DFT results

Compound	Symmetry	Functional	Energy above the ground-state hull [meV/atom]	E_coh per atom [eV atom⁻¹]	Total density of states (TDOS) at EF [per eV per atom]	Unrenormalized Sommerfeld coefficient γ0 [mJ/(mol K²)]	Density [g/cc]	Energy of formation including the spin-orbit interaction [eV atom⁻¹]
Ti8IrSi2	C2/m	r2SCAN	102	5.41	0.95	24.8	5.97	-0.513